Calculated properties

Calculations on a film of cubic Y$_{2}$Ti$_{2}$O$_{7}$(110) on cubic CdS(110) with r²SCAN+rVV10 yield a work of separation (WoS) of 0.497 J/m², a shortest film–substrate distance of 2.19 Å and an interface dipole potential step ΔV of -0.793 eV.

Calculations on a film of SiO$_{2}$(101) [P4$_{1}$2$_{1}$2] on hexagonal MoSe$_{2}$(0001) with r²SCAN+rVV10 yield a work of separation (WoS) of 0.345 J/m², a shortest film–substrate distance of 2.60 Å and an interface dipole potential step ΔV of 1.95 eV.

Calculations on a film of hexagonal Mg(10-11) on monoclinic Y$_{2}$SiO$_{5}$(10-1) with r²SCAN+rVV10 (remark: this method failed a lab check: work of separation) yield a work of separation (WoS) of 0.822 J/m².

Calculations on a film of cubic NaBr(100) on rhombohedral Bi$_{2}$Se$_{3}$(0001) with r²SCAN+rVV10 yield a work of separation (WoS) of 0.192 J/m², a shortest film–substrate distance of 3.41 Å and an interface dipole potential step ΔV of -0.0458 eV.

Calculations on a film of rhombohedral SbI$_{3}$(0001) on rhombohedral Bi$_{2}$Se$_{3}$(0001) with r²SCAN+rVV10 yield a work of separation (WoS) of 0.256 J/m², a shortest film–substrate distance of 3.85 Å and an interface dipole potential step ΔV of -0.146 eV.

Calculations on a film of rock-salt TmN(100) on rhombohedral Al$_{2}$O$_{3}$(0001) with r²SCAN+rVV10 yield a work of separation (WoS) of 1.93 J/m², a shortest film–substrate distance of 1.86 Å and an interface dipole potential step ΔV of 0.37 eV.

With r²SCAN+rVV10, we obtain for Fm-3m Pd(111) on I41/amd LuVO4(100), fit 2 (remark: this method failed a lab check: work of separation) a work of separation (WoS) of 0.876 J/m².

Calculations on a film of orthorhombic GeF$_{2}$(100) on rhombohedral Al$_{2}$O$_{3}$(11-23), coincidence cell 2 with r²SCAN+rVV10 yield a work of separation (WoS) of 1.92 J/m², a shortest film–substrate distance of 1.68 Å and an interface dipole potential step ΔV of 0.763 eV.

With r²SCAN+rVV10, we obtain for a film of cubic SrS(100) on cubic RbMnF$_{3}$(100) a work of separation (WoS) of 1.33 J/m², a shortest film–substrate distance of 2.42 Å and an interface dipole potential step ΔV of 0.324 eV.

With r²SCAN+rVV10, we obtain for a film of cubic CdTe(110) on rhombohedral KLaTe$_{2}$(10-14) a work of separation (WoS) of 0.44 J/m², a shortest film–substrate distance of 2.92 Å and an interface dipole potential step ΔV of 0.94 eV.

With r²SCAN+rVV10, we obtain for a film of orthorhombic CoB(210) on orthorhombic Bi$_{2}$TeO$_{5}$(100) (remark: this method failed a lab check: work of separation) a work of separation (WoS) of 0.88 J/m².

Calculations on a film of delafossite PtCoO$_{2}$(01-12) on cubic Fe$_{3}$O$_{4}$(100) with r²SCAN+rVV10 yield a work of separation (WoS) of 2.29 J/m², a shortest film–substrate distance of 2.00 Å and a work function of PtCoO$_{2}$ minus that of Fe$_{3}$O$_{4}$ of 1.33 eV.

With r²SCAN+rVV10, we obtain for a film of SiC(110) [F-43m] on monoclinic TiS$_{3}$(001) a work of separation (WoS) of 0.856 J/m², a shortest film–substrate distance of 1.84 Å and an interface dipole potential step ΔV of -0.140 eV.

With r²SCAN+rVV10, we obtain for a film of cubic La(100) on tetragonal CuGaSe$_{2}$(101) (remark: this method failed a lab check: work of separation) a work of separation (WoS) of 2.13 J/m².

Calculations on a film of monoclinic CuNbO$_{3}$(110) on InSe(0001) [P6$_{3}$/mmc] with r²SCAN+rVV10 yield a work of separation (WoS) of 0.33 J/m², a shortest film–substrate distance of 2.70 Å and an interface dipole potential step ΔV of 0.12 eV.

With r²SCAN+rVV10, we obtain for P63/mmc Tc(0001) on Immm K2PtS2(011) (remark: this method failed a lab check: work of separation) a work of separation (WoS) of 1.04 J/m².

With r²SCAN+rVV10, we obtain for a film of tetragonal HfO$_{2}$(100) on rhombohedral ZnTiO$_{3}$(10-14) a work of separation (WoS) of 2.07 J/m², a shortest film–substrate distance of 1.88 Å and an interface dipole potential step ΔV of -1.17 eV.

Calculations on a film of InSe(0001) [P-6m2] on cubic ZrO$_{2}$(111) with r²SCAN+rVV10 yield a work of separation (WoS) of 0.270 J/m², a shortest film–substrate distance of 3.20 Å and an interface dipole potential step ΔV of -0.0499 eV.

With r²SCAN+rVV10, we obtain for a film of cubic ZrIr$_{3}$(100) on half-Heusler HoNiSb(100) (remark: this method failed a lab check: work of separation) a work of separation (WoS) of 3.69 J/m².

Calculations on Fm-3m LiI(100) on P42/mnm GeO2(100) with r²SCAN+rVV10 yield a work of separation (WoS) of 0.500 J/m², a shortest film–substrate distance of 2.01 Å and an interface dipole potential step ΔV of -0.704 eV.

Calculations on a film of orthorhombic BaSiO$_{3}$(001) on trigonal HfS$_{2}$(0001) with r²SCAN+rVV10 yield a work of separation (WoS) of 0.294 J/m², a shortest film–substrate distance of 3.00 Å and an interface dipole potential step ΔV of -0.307 eV.

With r²SCAN+rVV10, we obtain for a film of wolframite InNbO$_{4}$(010) on cubic LiCl(100) a work of separation (WoS) of 0.997 J/m², a shortest film–substrate distance of 1.95 Å and an interface dipole potential step ΔV of 0.386 eV.

Calculations on C2/c Pd5B2(100) on I4/m Nb5Te4(110) with r²SCAN+rVV10 yield a work of separation (WoS) of 1.71 J/m², a shortest film–substrate distance of 2.50 Å and a work function of Pd$_{5}$B$_{2}$ minus that of Nb$_{5}$Te$_{4}$ of 0.56 eV.

Calculations on a film of TaN(10-10) [P-6m2] on hexagonal CaAgP(10-10) with r²SCAN+rVV10 (remark: this method failed a lab check: work of separation) yield a work of separation (WoS) of 1.42 J/m².